Computed values

HSE06 predicts that chalcopyrite AgGaS2 (I-42d) has a magnetic moment of 0.00 μ_B/atom.
r²SCAN predicts that K4ZnO3 (Cc) has a magnetic moment of 0.00 μ_B/atom.
r²SCAN predicts that Ti2Nb3Fe10Sn5 (Imm2) has a magnetic moment of 0.00 μ_B/atom.
r2SCAN+U predicts that LiGaVO4 (C2/m) has a magnetic moment of 0.14 μ_B/atom.
r2SCAN+U predicts that Fr2TlVF6 (R-3m) has a magnetic moment of 0.20 μ_B/atom.
r²SCAN gives CrFeGe2 (P2_1) a magnetic moment of 1.01 μ_B/atom.
r²SCAN gives Na4U3TiN8 (C2) a magnetic moment of 0.00 μ_B/atom.
r2SCAN+rVV10 gives C10H18Cl3EuN2O5 (P-1) a magnetic moment of 0.15 μ_B/atom.
r²SCAN gives Zr2VIn3 (R-3m) (on the lattice of Zr2VAl3) a magnetic moment of 0.23 μ_B/atom.
r2SCAN+U+rVV10 gives NiZrF7 (Cc) (remark: the magnetic order is undecided) a magnetic moment of 0.33 μ_B/atom.
r²SCAN predicts that NbMnRuGa (F-43m) has a magnetic moment of 0.00 μ_B/atom.
r²SCAN predicts that Pd14CuGa (Amm2) has a magnetic moment of 0.21 μ_B/atom.
r²SCAN gives Ta3Mo8N18 (Amm2) a magnetic moment of 0.00 μ_B/atom.
r²SCAN gives YCu3Ru4O12 (Im-3) a magnetic moment of 0.20 μ_B/atom.
r2SCAN+U gives Cs3Rb2PuF9 (P-3m1) a magnetic moment of 0.27 μ_B/atom.
r²SCAN predicts that Sc2Sb (I4/mmm) has a magnetic moment of 0.46 μ_B/atom.
HSE06 predicts that Cu4CrTe3Se (Cm) has a magnetic moment of 0.25 μ_B/atom.
r²SCAN predicts that TmAuAl2 (Cmcm) (remark: 4f moments left out) has a magnetic moment of 0.00 μ_B/atom.
r2SCAN+rVV10 predicts that Hg3UF6 (P-31m) has a magnetic moment of 0.10 μ_B/atom.
HSE06 gives Li2CaGeO4 (I-42m) a magnetic moment of 0.00 μ_B/atom.
r²SCAN gives V5Mo (C2/m) a magnetic moment of 0.00 μ_B/atom.
r2SCAN+U+rVV10 gives TlPbMn2SeBr5 (Amm2) a magnetic moment of 0.00 μ_B/atom.
r²SCAN gives Ni6SnGe (P4/mmm) a magnetic moment of 0.03 μ_B/atom.
r2SCAN+U predicts that Fe4O4(AsO4)3 (P-43m) has a magnetic moment of 0.00 μ_B/atom.